NASICON-type NaZr2(PO4)3 was studied in the Bethe-Salpeter equation (on r²SCAN's bands), where its binding energy of the lowest singlet exciton by the Bethe-Salpeter equation equals 1.393 eV, its height of the first bright exciton above the lowest singlet equals 292 meV, its separation of the lowest singlet from the first that isn't dark equals 292 meV, its total oscillator strength of the first bright exciton equals 0.12 per nm³, its best-polarised oscillator strength of the first bright exciton equals 0.4 per nm³ and its height of the lowest singlet exciton above the lowest triplet equals 128.5 meV. Within the Bethe-Salpeter equation (on r²SCAN's bands), TiGeO4 [Cmmm] is found to have a binding energy of the lowest singlet exciton by the Bethe-Salpeter equation of 0.282 eV, a height of the lowest singlet exciton above the lowest triplet of 10.8 meV and a separation of the lowest singlet from the first that isn't dark of 219 meV. Within the Bethe-Salpeter equation (on r²SCAN's bands), Rb6PtGe2O2S6 [P-1] is found to have a binding energy of the lowest singlet exciton by the Bethe-Salpeter equation of 1.663 eV, a height of the first bright exciton above the lowest singlet of 1566 meV, a separation of the lowest singlet from the first that isn't dark of 1276 meV and a height of the lowest singlet exciton above the lowest triplet of 409.9 meV.